First-principles data

Crystal, Space group, System, Method, Remark, Result
Sm2MgIrO6, P21/c, -, r2SCAN, -, bulk modulus B 180 GPa
BeZnSe2, Pna2_1, -, TPSSh, -, calculated largest eigenvalue gap in the neighborhood of the Fermi level 3.415 eV; calculated ε(lowest unoccupied) − ε(highest occupied) 3.415 eV
Tl4SbAsBi2, I-4, -, HSE06, -, formation enthalpy 0.13 eV/atom
CsPO3, Pnma, holes, HSE06 + spin-orbit coupling, "The holes are so heavy that they may hop rather than move in bands, which the calculation assumes", highest power factor normalised by the relaxation time at room temperature 8.4 ×10¹⁰ W/(m K² s); highest power factor normalised by the relaxation time at 600 K 10 ×10¹⁰ W/(m K² s); highest power factor normalised by the relaxation time at 900 K 9.4 ×10¹⁰ W/(m K² s)
Ni9AuSi2, P4/mmm, -, PBEsol, -, calculated band gap 0.00 eV
ScSnO2, R-3m, -, SevenNet-0 (machine-learned potential), -, Hill shear modulus 33.41 GPa; Hill-averaged Young's modulus 87.78 GPa; C11 150.3 GPa; C12 48.98 GPa; C13 29.11 GPa; C33 193.2 GPa
tetragonal Zn3P2(101)/α-CaF2(111) interface, -, -, r²SCAN+rVV10, -, work of separation W_sep 0.71 J/m2; minimum atom–atom distance between film and substrate 2.07 Å; interfacial dipole energy 0.95 eV
BaRuB, P4/nmm, -, vdW-DF3-opt2, -, atomic volume 25.5 Å3/atom
VFeRu2, P4/mmm, -, r2SCAN, -, net magnetization 0.00 μB/atom
rock-salt lanthanum monotelluride, -, -, PBEsol + spin-orbit coupling, -, "temperature coefficient of resistivity at room temperature 0.34 % per K; resistivity ρ at T = 77 K 5.1 uOhm cm; ρ_wire (8 nm, 300 K, best of three axes) 36 uOhm cm; current-weighted MFP at room temperature 6.1 nm; τ_Drude (300 K) 8.4 fs; κel at room temperature from the Wiedemann–Franz relation 31 W/m·K"
K3Pr2HoSe6, C2/m, -, r²SCAN+rVV10, -, me* along b 0.48 m0; effective electron mass in the a direction 0.48 m0; electron effective mass perpendicular to the ab plane 0.73 m0
Ir(001)/B-type pentoxide-type Ta2O5(110) stack, -, -, r²SCAN+rVV10 with HSE06 band edges, -, n-type Schottky barrier height 2.09 eV
VCoRuPt, Pmmm, -, r2SCAN, -, C44 188 GPa; C55 178 GPa; C66 171 GPa
Li2VO2F2, Cm, -, r²SCAN+U shifted to the HSE06 gap, -, refractive index extrapolated to infinite wavelength 1.85; electronic dielectric constant 3.42; real part of the complex refractive index at 589 nm 1.94; long-wavelength refractive-index anisotropy 0.100; birefringence at a wavelength of 589 nm 0.176; direct absorption onset at α = 1 μm⁻¹ 2.72 eV
1L-SnO on a Pb(100) electrode, -, -, r²SCAN+rVV10 with HSE06 band edges, "this method failed a lab check: a barrier's change between two contacts, against spectra", n-type Schottky barrier height 1.68 eV; p-type Schottky barrier height 2.308 eV
Ca3Cu2In9, Immm, -, r2SCAN, -, Fermi-level density of states 0.30 per eV per atom